Computed values

Y3In5 in Cmmm, #65 by r2SCAN -> ε″ (interband, 0.5 eV) 59, ε″ (interband, 0.75 eV) 49, ε″ (interband, 1 eV) 45, ε″ (interband, 1.25 eV) 37, ε″ (interband, 1.5 eV) 29, ε″ (interband, 2 eV) 21
AgGaP2Se6 in P-31c, I on Se's site, in the growth that favours it most by r2SCAN+rVV10 with HSE06 band edges -> charge-state +1 formation energy (EF at the VB maximum) 0.99 eV, charge-state -1 formation energy (EF at the VB maximum) 3.35 eV
La2PdAl7 in I41md, #109 by r2SCAN -> L* value 81, colour parameter a* 1, color parameter b* 0.00, CIELAB chroma C* 2
CaNb2O6 in C2/m, +1% biaxial strain in the (001) plane by r2SCAN -> lowest Γ-point phonon frequency excluding acoustic modes (imaginary reported as negative) 135.0 cm⁻¹, one-third of the trace of the high-frequency dielectric tensor 3.958, direction-averaged n(0) 1.989 [experiment: CaNb2O6 (fersmite, Pbcn): refractive index 2.08 (at 589 nm, middle principal value, natural mineral, about 6 wt% rare-earth oxides and 2 wt% TiO2)]
Ba2PaVO6 in Fm-3m, #225 by r2SCAN -> me* 2.00 m_e
PdPt4Zn5 in P4/mmm, #123 by r2SCAN -> ωp 7.24 eV, Fermi-surface rms average of vF 11.8 ×10⁵ m/s, ρ0 × λ 11.8 ×10⁻¹⁶ Ω m², plasma frequency along the direction where it is lowest 6.78 eV, maximum Drude plasma frequency 8.09 eV, resistivity–mean free path product along the best axis 10.0 ×10⁻¹⁶ Ω m²
Sr6CaHf(BO3)6 in R-3, #148, at 300 K by r2SCAN -> lattice thermal conductivity κL 1.4 W/(m·K), lattice thermal conductivity without isotope scattering 1.4 W/(m·K), lattice thermal conductivity at a crystallite size of 100 nm 1.2 W/(m·K), phonon thermal diffusivity Dph 0.62 mm²/s, constant-volume volumetric heat capacity ρc_v 2.23 MJ/(m³ K), heat-capacity-weighted anharmonic phonon linewidth as a percentage of frequency 3.8
Fe2Co3Al in Cmmm, #65 by PBEsol+DMFT at 600 K with a fixed double counting -> magnetic-ion contribution to the states at the poorer edge of the DMFT gap (0 if there is no gap or a wide band sets it) 0.00 %, average long-lived magnetic moment of the Fe atoms from DMFT 2.45 Bohr magnetons
YIrInGa4 in P4/mmm, #123 by r2SCAN -> intrinsic resistivity at 300 K 17.3 micro-ohm cm
C22H20Br2N4O6S2 in P-1 by HSE06 -> theoretical minimum vertical gap between the valence and conduction bands 3.30 eV, theoretical band-gap energy (incl. SOC) 3.27 eV
Sr2CrO4 in P21/c, #14 by r2SCAN+U -> Cr–O nearest-neighbor distance 1.73 Å, Sr–O nearest-neighbor distance 2.41 Å
Mg14NiCrO16 in Pmmm, #47 by r2SCAN+U -> mean atoms-in-molecules (AIM) charge on Mg 1.74 e, mean atoms-in-molecules (AIM) charge on Ni 1.18 e, mean atoms-in-molecules (AIM) charge on Cr 1.46 e, mean atoms-in-molecules (AIM) charge on O -1.69 e
YScZn2 in Fm-3m by r2SCAN -> reflectivity at 450 nm 44 %, reflectivity at 550 nm 45 %, reflectivity at 633 nm 53 %, reflectivity at 650 nm 54 %
PbCaS2 in R-3m, #166 by PBEsol+D3 -> ΔHf -1.58 eV atom⁻¹
C8H6Br2O4 in P21/c by r2SCAN+rVV10 -> energy above hull (E_hull) 362 meV/atom, cohesive energy 4.76 eV atom⁻¹, density 2.41 g/cm3
ScInTe3 in Cmc21, #36 by r2SCAN with the gap of HSE06, with independent particles -> thin-film extinction coefficient (k) at λ = 365 nm 1.56, real part of the film's complex refractive index at 365 nm 2.85
Sc14MgHf in P4/mmm, #123 by r2SCAN -> electronic density of states N(EF) with SO coupling 1.11 per eV per atom, spin-orbit-corrected cohesive energy E_coh 3.92 eV atom⁻¹
rock-salt InTe by r2SCAN+rVV10 -> dω_max/dP 6.0 cm-1/GPa, −∂ln ν/∂ln V for the topmost phonon mode 3.40, lowest Grüneisen parameter among modes from 50 cm-1 upward 3.4, B 50 GPa [experiment: bulk modulus 69.7 GPa (6-coordinate)]
Ag2MgInF7 weberite by r2SCAN -> energy above hull (E_hull) 9 meV/atom, cohesive energy 3.95 eV atom⁻¹, density 5.26 g/cm3
Ta7In in Cmmm, #65, at 9 GPa by r2SCAN -> maximum distance from In to its first-shell neighbors 3.353 Å, ΔV/V -4.395 %
In3Al3P5Sb in Cm, #8 by HSE06 -> theoretical minimum direct energy gap 1.545 eV
CsTlIn2ICl3 in P1, P1 order with 45% unlike pairs by PET-MAD-S 1.6 (machine-learned potential) -> incompressibility 10 GPa
NaSr2NpO6 in P21/c, #14 by r2SCAN shifted to the HSE06 gap + spin-orbit coupling -> refractive index n (λ → ∞) 1.95, high-frequency relative permittivity 3.79, index of refraction n for 589 nm light 2.01, optical anisotropy Δn in the long-wavelength limit 0.020, Δn(589 nm) 0.023, V-number 19
RbAt in Fm-3m by r2SCAN+rVV10 shifted to the HSE06 gap -> refractive index n (λ → ∞) 1.78, high-frequency relative permittivity 3.17, index of refraction n for 589 nm light 1.83, V-number 20, E_onset (direct absorption, α = 1/μm) 3.97 eV, theoretical excess of the optical onset over the energy gap 0.01 eV
CdP4 in P21/c by r2SCAN + spin-orbit coupling (remark: The undoped crystal's own electrons and holes change the coefficient by 10 μV/K or more up to 10¹⁹ per cm³ at 900 K, and the second set's often at heavier doping and lower temperature too. Those values hang on the gap, and on giving electrons and holes the same relaxation time. r2SCAN usually makes a gap too narrow. HSE06 gives these bands a gap of 1.03 eV) -> undoped Seebeck coefficient α at 300 K (scattering rate ∝ DOS) 894 μV/K, undoped Seebeck coefficient α at 600 K (scattering rate ∝ DOS) 452 μV/K, undoped Seebeck coefficient α at 900 K (scattering rate ∝ DOS) 282 μV/K
TiMnIrRu in P4/nmm, #129 by PBEsol+DMFT -> largest long-lived d-shell local moment in the paramagnetic state 3.768 Bohr magnetons, max. d-shell μ_inst 3.903 Bohr magnetons
Li5MnCl8 in Cmmm, #65 by r2SCAN + spin-orbit coupling -> magnetocrystalline anisotropy K 0.23 MJ/m³, MAE 0.38 meV per magnetic atom
CsLiBe2I4Br2 in P1, #1 by r2SCAN+rVV10 -> average volume per atom 33.4 A^3/atom
Pd13Te2 in P-1, #2 by r2SCAN -> magnetic moment 0.00 Bohr magnetons per atom
RbPdH2 in Cmcm by r2SCAN -> real permittivity ε′ at 633 nm 2.2, ε2 at 633 nm 1.7
CaScGa in P4/nmm, #129 by r2SCAN -> Sc–Ga nearest-neighbor distance 2.78 Å, Ca–Ga nearest-neighbor distance 3.00 Å
Zr4PtCu in P4/mmm, #123 by MACE-MPA-0 (machine-learned potential) -> incompressibility 148 GPa